First-principles data

AgC2Na (#187) by r²SCAN -> total magnetic moment 0.00 μB/formula unit
B3Co7Y2 (#191) by r²SCAN -> total magnetic moment 5.66 μB/formula unit